{"compound": "KEuSiS4", "space_group": "P21", "method": "vdW-DF3-opt2", "cell volume V [Å³]": 343.7, "number of formula units Z": 2}